Calculated properties

Within BLYP, Fe2P-type Ni2P is found to have a volume of the unit cell of 107.3 Å³ and a number of atoms in the cell of 9. Within SCAN, orthorhombic SiSe2 (Ibam) is found to have a volume of the unit cell of 358.0 Å³ and a number of formula units Z of 4. Within DFT-PBEsol, hcp Li (P63/mmc) is found to have a volume of the unit cell of 40.45 Å³ and a number of atoms in the cell of 2. Within DFT-r2SCAN, HfSc2O (P6_3/mmc, no. 194) is found to have a volume of the unit cell (Z = 2) of 136.7 Å³.